Calculated properties

r2SCAN predicts that monoclinic NpCu<sub>2</sub>Sb<sub>2</sub>O<sub>4</sub>Se<sub>2</sub> [C2/m] has a unit-cell volume (Z = 2) of 360.6 Å³.

HSE06 gives Li2TaO3 [C2/m] a unit cell volume of 229.1 Å³ and a number of formula units Z of 4.

MACE-MPA-0 (machine-learned potential) gives cubic Ti<sub>4</sub>CO<sub>3</sub> [Pm-3m] a cell volume V of 78.57 Å³ and a number of formula units Z of 1.

LDA predicts that cubic double perovskite TaAlSr<sub>2</sub>O<sub>6</sub> has a unit cell volume of 456.7 Å³ and a number of formula units Z of 4.